DFT results

With DFT-r2SCAN, we obtain for Cu2SiS3 [Imm2] an E$_{form}$ of -0.5 eV/atom. With DFT-PBEsol, we obtain for MoSn$_{7}$O$_{16}$ [C2, No. 5] an E$_{form}$ of -1.7 eV/atom. With r2SCAN+rVV10, we obtain for C$_{2}$H$_{5}$ClN$_{4}$ [P2$_{1}$/c, No. 14] an E$_{form}$ of -0.1 eV/atom. When Mn (β, P4332) is measured, the formation enthalpy is 2 kJ/mol, or 0.021 eV/atom (298 K). Calculations on hcp elemental manganese (no spin) with DFT-r2SCAN yield an E$_{form}$ of 0.5 eV/atom. Calculations on Sn$_{5}$Ge$_{10}$Pb [P3m1, No. 156] with SG4 yield an E$_{form}$ of 0.1 eV/atom. Experimentally, Ag0.5Au0.5 (alloy, Fm-3m) has a formation enthalpy of -0.95 kcal/mol (solid solution). With DFT (LDA), we obtain for AgAu [P2$_{1}$/m, No. 11] (remark: doubtful: it includes the strain energy of another functional's geometry) an E$_{form}$ of 0.0 eV/atom. With DFT-r2SCAN, we obtain for NpCa$_{2}$O$_{5}$ [C2/c, No. 15] an E$_{form}$ of -3.3 eV/atom. Calculations on CsRbAuBr [R3m] with r2SCAN+rVV10 yield an E$_{form}$ of -1.1 eV/atom. When MgGeO3 (phase not stated) is measured, the formation enthalpy is -2.5046 eV/atom (298 K). Calculations on MgGeO3 [Pmma] with DFT-r2SCAN yield an E$_{form}$ of -2.3 eV/atom. Calculations on AmSe$_{2}$Cl$_{2}$ [C2/m, No. 12] with r2SCAN+rVV10 yield an E$_{form}$ of -1.5 eV/atom. Calculations on Al$_{4}$Au$_{3}$Ca$_{2}$Si$_{2}$ [Cmmm, No. 65] with DFT-r2SCAN yield an E$_{form}$ of -0.6 eV/atom. Calculations on Gd4C2Br3 [Pnma] with DFT-r2SCAN yield an E$_{form}$ of -1.3 eV/atom.